V2MgSe3 (space group P-6m2) | r2SCAN+DMFT at 600 K, paramagnetic | largest instantaneous local moment along one axis by DMFT 3.04 μB | paramagnet's largest lasting local moment along one axis by DMFT 2.92 μB | gap of the paramagnet by DMFT 1.5 eV